AlGa3N4(010) [wurtzite (11-20)] contacted by Ru(10-10) | r2SCAN+rVV10 with HSE06 band edges (remark: this method failed a lab check: a barrier's change between two metals on one substrate) | electron barrier height 1.73 eV | hole barrier height 2.01 eV
tetragonal Sr2Pd3AuSn4 (P-4m2) | r2SCAN | density of states at the Fermi level with spin-orbit coupling 0.43 per eV per atom
tetragonal Gd2NiO4 (I4/mmm), (101) surface plane, NiO termination above O, from the bulk band edges | r2SCAN+U | surface EA 2.35 eV
Ba2In2O5(100) on Ba2SnO4(001) | r2SCAN+rVV10 | minimum interfacial distance 2.13 Å
cubic NbVMn2 (Fm-3m) | r2SCAN (remark: metallic, and in good metals electrons carry most of the heat) | Pugh's ratio B/G 1.65 | speed of sound (longitudinal) 4.91 km/s | speed of sound (transverse waves) 2.84 km/s | average sound velocity 3.15 km/s | Debye temp. 387 K | minimum lattice contribution to the thermal conductivity 1.0 W/(m·K)
a-SiC0.19 (2.512 g/cc) | r2SCAN+rVV10 (remark: a learned potential made the glass; this method failed its lab check; its conductivities tend to be low) | κAF at 100 K 0.414 W/(m·K) | κAF at 150 K 0.574 W/(m·K) | κAF at 200 K 0.670 W/(m·K) | κAF at 250 K 0.729 W/(m·K) | κAF at 400 K 0.808 W/(m·K) | κAF at 500 K 0.830 W/(m·K)
monoclinic AuTiF6 (C2/m) | r2SCAN+U+rVV10 | theoretical Eg^dir 1.55 eV | bandgap calculated with spin–orbit coupling (SOC) 1.37 eV
monoclinic NaCa2PuO6 (P21/c) | r2SCAN+U | saturation magnetization 0.086 T
rhombohedral CaAg2MgCl6 (R3) | r2SCAN shifted to the HSE06 gap | long-wavelength refractive index 1.79 | ε∞ 3.21 | index of refraction n for 589 nm light 1.82 | zero-frequency electronic birefringence Δn(0) 0.025 | birefringence (λ = 589 nm) 0.027 | Abbe number 40
TbCuSi (P63/mmc) | r2SCAN | dNN(Cu–Si) 2.38 Å | dNN(Tb–Cu) 3.05 Å
Y4Te2SeS4 (C2/m) | r2SCAN with spin–orbit coupling | intrinsic electrical conductivity divided by the relaxation time at 900 K 0.00082 ×10¹⁸ per Ω m s
silicon, Se–Ni complex (Se_Si–Ni_i) | HSE06 | (2+/+) charge transition level above the VBM 0.48 eV | (2+/+) charge transition level below the CBM 0.67 eV | (+/0) charge transition level above the VBM 0.78 eV | (+/0) charge transition level below the CBM 0.36 eV
Fe2SeS3 (Pm), at 600 K | r2SCAN | cubic anharmonicity of the forces at classical thermal amplitudes as a percentage of the harmonic term 14 | four-phonon scattering as a percentage of all scattering of heat-carrying phonons 9 | percent of lattice heat conduction due to interband phonon tunneling 1
trigonal Sc2MgZr2 (P-3m1) | r2SCAN | bare Drude plasma energy 2.49 eV | smallest principal value of unscreened ħω_p 0.91 eV | position of the lowest plasmon resonance 9.62 eV | plasmonic quality factor −ε1/ε2 at 633 nm 0.18 | solar-weighted absorptance of an optically thick sample 38 % | visible light transmission (VLT) through a 10 nm film 21 %
Bi12SiO20 (I23), Al on Si's site | HSE06 (remark: further charges may be stable) | (+/−) charge transition level above the VBM 0.40 eV | (+/−) charge transition level below the CBM 3.21 eV
orthorhombic HoRhSi (Pnma) | r2SCAN | mean atomic volume 17.6 A^3/atom
BaSrPdAl (R3m), (11-20) surface, 11.0 Å film | PBEsol | work function Φ 2.80 eV
orthorhombic VMoP2 (Pmc21), periodic 2/2 multilayer | r2SCAN | crystallographic density Dx 6.268 g/cm3 | mean NN distance 2.402 Å | lattice parameter a 3.154 Å | b-axis length 6.366 Å | c-axis lattice parameter 5.511 Å | average bond length from Mo to its 6 closest atoms 2.448 Å
Ti2Mo2S5Se3 (P3m1), +2.25% shear strain between [11-20] and [1-100] | r2SCAN | electronic density of states near the Fermi level (within about 0.4 eV) 0.238 states/eV per atom
BaCuAs2O7 (P21/c) | r2SCAN | energy above the convex hull 0.0 meV atom⁻¹ | cohesive energy (E_coh) 4.60 eV/atom | crystallographic density Dx 4.79 g/cm3
a-Sn22.5In9.5Zn4.4O63.6 | r2SCAN+rVV10 (remark: a learned potential made the glass; this method failed its lab check; its conductivities tend to be low) | Allen–Feldman (AF) thermal conductivity at T = 300 K 0.790 W/(m·K) | thermal diffusivity κ/(ρc) at 300 K 0.320 mm²/s
orthorhombic Y6MgIn5 (Cmmm) | r2SCAN | bare Drude plasma energy 2.88 eV | smallest principal value of unscreened ħω_p 2.56 eV | position of the lowest plasmon resonance 12.36 eV | plasmonic quality factor −ε1/ε2 at 633 nm 0.13 | solar-weighted absorptance of an optically thick sample 42 % | visible light transmission (VLT) through a 10 nm film 20 %
tetragonal TlAgPbF6 (P42nm) | r2SCAN | dNN(Tl–F) 2.18 Å | dNN(Ag–F) 2.37 Å | dNN(Pb–F) 2.40 Å
orthorhombic aluminium monoxide (Immm) | r2SCAN | crystallographic density Dx 2.854 g/cm3 | mean NN distance 1.887 Å | lattice parameter a 3.257 Å | b-axis length 3.704 Å | c-axis lattice parameter 8.292 Å | average distance from the Al site to its 4 nearest neighbors 1.917 Å